DFT results

Formula  Symmetry  System  Theory  Remark  Result
Cu8SnGe (copper tin germanide)  P422  +1% uniaxial strain along [110]  PET-OMat-S (machine-learned potential)  -  E(ε) − E(0) 0.426 meV per atom; uniaxial stress (+ tensile, − compressive) 0.944 GPa
27R-silicon carbide  -  +1.6% biaxial strain in the (0001) plane, other dimensions held  MACE-MPA-0+D3(BJ) (machine-learned potential)  -  E(ε) − E(0) 9.651 meV per atom; direction-averaged in-plane stress σ_ip (positive for tension) 9.093 GPa
PtNi3Ge4 (platinum nickel germanide)  Pm  +4.5% uniaxial strain along [010]  MACE-MPA-0 (machine-learned potential)  -  E(ε) − E(0) 6.371 meV per atom; uniaxial stress (+ tensile, − compressive) 3.350 GPa
TaNb3P8  P1  +3.6% biaxial strain in the (001) plane, other dimensions held  GAM  doubtful: it relaxed to a cell whose proportions differ from the given one's by over 8%  E(ε) − E(0) 33.02 meV per atom; direction-averaged in-plane stress σ_ip (positive for tension) 9.479 GPa
hexagonal iron germanide  P6/mmm  -3% biaxial strain in the (10-10) plane  MACE-MPA-0 (machine-learned potential)  -  E(ε) − E(0) 24.11 meV per atom; direction-averaged in-plane stress σ_ip (positive for tension) -9.652 GPa
Ag6GeSO8  I41/amd  +1.5% shear strain between [100] and [001]  SCAN+rVV10  doubtful: the cell isn't fully relaxed  E(ε) − E(0) 0.206 meV per atom; shearing stress (τ) 0.476 GPa
L12 Pd3Sn  Pm-3m  -3% biaxial strain in the (001) plane  TM  -  E(ε) − E(0) 24.40 meV per atom; direction-averaged in-plane stress σ_ip (positive for tension) -8.454 GPa
intermetallic Ni2In3  P-3m1  +1.2% uniaxial strain along [0001]  CHGNet 0.3.0 (machine-learned potential)  -  E(ε) − E(0) 0.701 meV per atom; uniaxial stress (+ tensile, − compressive) 0.978 GPa
Ga2PAs  Cm  +3% biaxial strain in the (010) plane, other dimensions held  r²SCAN  -  E(ε) − E(0) 22.34 meV per atom; direction-averaged in-plane stress σ_ip (positive for tension) 5.200 GPa
intermetallic Ba5SrLa2In8  I4/mmm  -1% biaxial strain in the (100) plane  PET-OMat-S (machine-learned potential)  -  E(ε) − E(0) 1.468 meV per atom; direction-averaged in-plane stress σ_ip (positive for tension) -0.657 GPa
intermetallic Ni4Co2AuIn3  Pm  +0.75% biaxial strain in the (001) plane  HSE  doubtful  E(ε) − E(0) 0.895 meV per atom; direction-averaged in-plane stress σ_ip (positive for tension) 0.993 GPa
HRhS2  Pmn21  -1% biaxial strain in the (010) plane  vdW-DF-cx  -  E(ε) − E(0) 1.831 meV per atom; direction-averaged in-plane stress σ_ip (positive for tension) -1.838 GPa
B2 cesium bromide  -  -0.8% biaxial strain in the (110) plane  r²SCAN  -  E(ε) − E(0) 0.636 meV per atom; direction-averaged in-plane stress σ_ip (positive for tension) -0.266 GPa
Sr2Ca4TeSe5  C2  +2.25% shear strain between [100] and [010]  SevenNet-l3i5+D3(BJ) (machine-learned potential)  -  E(ε) − E(0) 1.094 meV per atom; shearing stress (τ) 0.558 GPa
A15 niobium-germanium  -  -0.75% uniaxial strain along [110]  SevenNet-l3i5 (machine-learned potential)  -  E(ε) − E(0) 0.541 meV per atom; uniaxial stress (+ tensile, − compressive) -1.339 GPa
alpha-quartz germanium dioxide  -  +0.8% uniaxial strain along [1-100]  GGA-PBEsol  -  E(ε) − E(0) 0.121 meV per atom; uniaxial stress (+ tensile, − compressive) 0.357 GPa